PET-OMAD-S (machine-learned potential) predicts that scheelite SrWO4 has a unit-cell volume of 346.1 Å³ and a number of atoms in the cell of 24.
PET-OMat-S (machine-learned potential) predicts that Ni7Ag in Fm-3m has a unit-cell volume of 371.7 Å³, a number of formula units Z of 4 and a volume per atom of 11.61 Å³.
r2SCAN gives Mn6C2O in P-421m a unit cell volume (Z = 2) of 202.2 Å³.
CHGNet 0.3.0 (machine-learned potential) predicts that Sr4MgZr3O10 in I-4m2 has a conventional cell volume (36 atoms) of 632.0 Å³.